Simulation summary

- (100) perovskite IrSrO3 surface (Pnma), a half-occupied layer of Ir2O2 termination above Sr, 2 O, 2 O, Sr and Ir2O2: r2SCAN vertical relaxation of surface iridium (negative towards the centre of the slab) -0.38 Å, vertical relaxation of surface oxygen (negative towards the centre of the slab) 0.90 Å